HSEsol predicts that CdBeS2 (I-42d) has a volume of 18.5 Å³ per atom.